First-principles data

According to r2SCAN meta-GGA, the hafnium niobium nickel silicide HfNbNi2Si4 [P4mm, no. 99] has a heat of formation of -0.6 eV per atom.
At the r2SCAN meta-GGA level, Sr4Ca3Pd2 intermetallic [C2/m, no. 12] shows a heat of formation of -0.3 eV per atom.
According to DFT-LDA, the scandium indium sulfide Sc3InS6 [R3, no. 146] has a heat of formation of -1.8 eV per atom.
At the r2SCAN meta-GGA level, the ytterbium nickel silicide YbNiSi2 [Cmcm, no. 63] shows a heat of formation of -0.8 eV per atom.